Simulation summary

Q: What does DFT-r2SCAN give for tetragonal Cd3Sr5 (I4/mcm)?
A: The cell volume (32 atoms) is 1262 Å³.

Q: What does r2SCAN+rVV10 give for Cs4TlCl6 (R-3)?
A: The cell volume (hexagonal axes, Z = 6) is 2435 Å³.